Simulation summary

Q: What does r2SCAN+rVV10 give for BaSrMnSe3(101) surface in Pnma (terminated by Sr over 2 Se and BaSe, from the bulk band edges)?
A: The surface IP is 3.49 eV.

Task: estimate the r²SCAN result for Hf3Pt2Al4 in C2/m.
Answer: number of electrons in occupied 5d states per Hf atom 3.1, Hf 5d-band center vs. EF (occupied states) -2.60 eV, number of electrons in occupied 5d states per Pt atom 8.9, Pt 5d-band center vs. EF (occupied states) -4.31 eV, number of electrons in occupied 3p states per Al atom 2.3 and Al 3p-band center vs. EF (occupied states) -3.51 eV

Q: What does r²SCAN give for Y3Mg3Ir2Ag in P-62m?
A: The L* value is 81, the redness (a*) is -2, the CIELAB b* is 0.00 and the chroma (C*ab) is 2.

Q: What does r2SCAN+rVV10 give for Na2SbAsSeS3 in P1?
A: The formation energy per atom is -0.74 eV/atom.